Within DFT (r2SCAN), Al2 C1 S1 (P-3m1, trigonal) is found to have a magnetic moment of 0.00 μB/formula unit. Li4In (C2/m) was studied in DFT (r2SCAN), where its magnetic moment equals 0.00 μB/formula unit. Within DFT (r2SCAN), half-Heusler CoMnSb (remark: doubtful) is found to have a magnetic moment of 3.12 μB/formula unit. Hg1 Li1 Sb4 Tl3 (P-43m, cubic) was studied in r2SCAN+rVV10, where its magnetic moment equals 0.00 μB/formula unit. Within DFT (r2SCAN), thortveitite-type Mn2P2O7 (C2/m) (remark: not the ground state) is found to have a magnetic moment of 10.00 μB/formula unit. Os2TiAl (Fm-3m) was studied in DFT (r2SCAN), where its magnetic moment equals 0.00 μB/formula unit. Within r2SCAN+U, Cd1 Fe1 O3 (Pnma, orthorhombic) is found to have a magnetic moment of 4.0 μB/formula unit. As2 Pd1 S4 (C2/m, monoclinic) was studied in r2SCAN+rVV10, where its magnetic moment equals 0.00 μB/formula unit. Ag1 In1 Se3 Zn1 (I-42d, tetragonal) was studied in hybrid DFT (HSE06), where its magnetic moment equals 0.00 μB/formula unit. G-phase Ta6Fe16Si7 was studied in DFT (r2SCAN), where its magnetic moment equals 0.00 μB/formula unit. Li1 Mg1 O8 Os2 (Cmmm, orthorhombic) was studied in DFT (r2SCAN), where its magnetic moment equals 0.00 μB/formula unit. Mn2SbPb (P-6m2) was studied in DFT (PBE) (remark: other calculations of this phase find no net moment), where its magnetic moment equals 6.45 μB/formula unit. Within DFT (r2SCAN), C2 Cl2 Zr3 (P3m1, trigonal) is found to have a magnetic moment of 0.00 μB/formula unit. YSbTe4 (P4mm) was studied in r2SCAN+D4, where its magnetic moment equals 0.00 μB/formula unit. Fe2 Ni1 Pt3 (P4/mmm, tetragonal) was studied in DFT (PBEsol), where its magnetic moment equals 7.33 μB/formula unit. Br2 Cs5 F11 Zr2 (I4/mmm, tetragonal) was studied in DFT (r2SCAN), where its magnetic moment equals 0.00 μB/formula unit.